Compound  Symmetry  System  Functional  Result
Ge5Si2C9  Pm  neutral native Ge interstitial, 32-atom simulation cell  GFN1-xTB (tight binding)  density of states within about 0.4 eV of the Fermi level 0.208 states/eV per atom
Pt3Cu2Al2  R3m  -  WC  density of states within about 0.4 eV of the Fermi level 0.450 states/eV per atom
Sn4Co3  C2/m  NM calculation  PBEsol  density of states within about 0.4 eV of the Fermi level 1.003 states/eV per atom; energy relative to the ferromagnetic start 2.51 meV per Co atom
NbHf2Te6  P-31m  P-31m atomic arrangement with 33% mixed pairs  rev-vdW-DF2  density of states within about 0.4 eV of the Fermi level 0.471 states/eV per atom; energy relative to the P-31m order with 67% unlike pairs -3.312 meV/atom